Calculated properties

When Cd3Zn3S2Se4 (Pm, #6) ((001) plane strained biaxially by +1.6%) is calculated with r²SCAN, the longest Cd–neighbour distance in the first coordination sphere is 2.674 Å and the strain component in the direction normal to (001) is -1.173 %. We ran HSE06 on CuCdAlS3 (Cm, #8) ((001) plane strained biaxially by +2%) and found that its longest Cd–neighbour distance in the first coordination sphere is 2.598 Å and its strain component in the direction normal to (001) is -2.167 %.